HSE06+D3 run on rhombohedral GaZnPS [R3m, rhombohedral] finished: total magnetic moment = 0.00 μB/formula unit
r²SCAN+U run on rhombohedral nickel aluminum tantalum oxide (Ni₂AlTaO₆) [R3, rhombohedral] finished: total magnetic moment = 0.00 μB/formula unit